Simulation summary

LiNbO3-type ZnGeO3, neutral V_Ge center, Ge-rich regime by r2SCAN meta-GGA -> ΔM_net 0.0 μ_B
CsPdO6Br (P312) by HSE06 hybrid DFT -> theoretical E_g^dir 3.030 eV
HfTa3 (Fm-3m) by DFT-LDA -> density of states within about 0.2 eV of the Fermi energy 1.508 states/eV per atom, average Fermi velocity 4.932 10⁵ m/s
AlF3 (Pm-3m), V_F center by HSE06 hybrid DFT (remark: The perfect crystal gains by a distortion that a defect or a carrier set off in another calculation, so it is probably unstable at 0 K, and these numbers are for the undistorted form) -> charge-state transition level (0/+) referenced to the VBM 7.08 eV, charge-state transition level (0/+) under the CBM 3.04 eV, charge-state transition level (-/0) referenced to the VBM 7.55 eV, charge-state transition level (-/0) under the CBM 2.56 eV